DFT results

1. zirconium titanium selenide ZrTiSe4 in C2/m: r2SCAN+rVV10 cell volume (12 atoms) 286.7 Å³
2. intermetallic AgBi3 in Cmce: r2SCAN+rVV10 cell volume (32 atoms) 908.2 Å³
3. intermetallic Pd9NiIn2 in P4/mmm: r²SCAN (remark: doubtful) cell volume (12 atoms) 184.7 Å³
4. Pb2SeS in P4/mmm: PET-OMat-S (machine-learned potential) cell volume 114.4 Å³, number of atoms in the cell 4